Calculations on GaSiHSe (space group Pnma, #62) with DFT-r2SCAN yield a cell volume V (16 atoms) of 317.3 Å³.
Calculations on AlAg$_5$Sc$_2$ (space group R$\bar{3}$m, #166) with MACE-MPA-0 (machine-learned potential) yield a conventional cell volume (hexagonal axes, Z = 3) of 443.9 Å³.
Calculations on CuHf$_4$C$_2$S (space group P$\bar{6}$m2, #187) with DFT-HSE06 yield a conventional cell volume (8 atoms) of 122.5 Å³.
Calculations on PtZrGe (space group P6$_3$mc, #186) with SOGGA yield a unit-cell volume (6 atoms) of 103.9 Å³.
Calculations on silver bifluoride (space group R$\bar{3}$m, #166) with SevenNet-l3i5 (machine-learned potential) yield a unit cell volume (hexagonal axes) of 178.9 Å³ and a number of formula units Z of 3.
With DFT-r2SCAN, we obtain for Lu6TeO12 (space group R-3) a cell volume (hexagonal axes) of 731.3 Å³ and a number of formula units Z of 3.
Calculations on Ge$_3$S$_2$Se (space group I4/mmm, #139) with DFT (LDA) yield a volume of the unit cell (12 atoms) of 240.4 Å³ and a volume per atom of 20.03 Å³.
Calculations on H2MgHgO2F2 (space group Pm) with SevenNet-0+D3(BJ) (machine-learned potential) yield a cell volume V of 85.89 Å³ and a number of formula units Z of 1.
Calculations on Pb$_3$Se$_2$Te (space group P2/m, #10) with DFT-r2SCAN yield a cell volume V (12 atoms) of 375.7 Å³.
With DFT-r2SCAN, we obtain for YPdGe3 (space group Cmmm) a unit cell volume (20 atoms) of 391.6 Å³.
Calculations on C (space group Fd-3m) with WC yield a cell volume (8 atoms) of 46.06 Å³ and a volume per atom of 5.758 Å³.
With DFT-HSE06, we obtain for Zn$_3$Hf$_2$Sc (space group P4/mmm, #123) a unit cell volume of 109.5 Å³, a number of atoms in the cell of 6 and a volume per atom of 18.24 Å³.
Calculations on GaInAsSb (space group Pmm2, #25) with WC yield a unit cell volume of 115.8 Å³ and a number of formula units Z of 1.
Calculations on GeSi$_3$O$_8$ (space group C2/m, #12) with rigid-ion Morse (force field) yield a unit cell volume of 206.6 Å³ and a number of formula units Z of 2.
Calculations on NbTaScLaO$_8$ (space group P2, #3) with MACE-MPA-0 (machine-learned potential) yield a unit cell volume of 158.2 Å³ and a number of formula units Z of 1.
With r2SCAN+rVV10, we obtain for AlNOF4 (space group Cmcm) a cell volume (28 atoms) of 334.6 Å³.
With SCAN, we obtain for TiCuCoAl (space group F-43m) (remark: doubtful: a missing or small moment may come from starting with too little spin, or none) a unit cell volume of 200.4 Å³ and a number of formula units Z of 4.
Calculations on Mn2FeAs (space group F-43m) with PET-OMat-S (machine-learned potential) yield a unit cell volume (Z = 4) of 186.7 Å³ and a volume per atom of 11.67 Å³.
Calculations on Ba2BiNbO6 (space group Amm2) with DFT-PBEsol yield a unit cell volume of 333.2 Å³ and a number of formula units Z of 2.
Calculations on Sn$_2$RhNiCo$_2$Mn$_2$ (space group R3m, #160) with DFT-r2SCAN yield a cell volume V (hexagonal axes) of 337.9 Å³, a number of atoms in the cell of 24 and a volume per atom of 14.08 Å³.
Calculations on AlAgP$_2$S$_6$ (space group P$\bar{3}$1c, #163) with HSE06+D3 yield a cell volume (Z = 2) of 386.2 Å³.
Calculations on B1 indium nitride with GFN1-xTB (tight binding) yield a unit cell volume of 114.7 Å³ and a number of atoms in the cell of 8.
Calculations on SnZn$_2$Mg$_2$GeO$_8$ (space group C2/m, #12) with MACE-MPA-0+D3(BJ) (machine-learned potential) yield a unit cell volume of 311.4 Å³ and a number of formula units Z of 2.
Calculations on ZnNiHfO4 (space group Imma) with r2SCAN+U yield a conventional cell volume of 322.0 Å³ and a number of atoms in the cell of 28.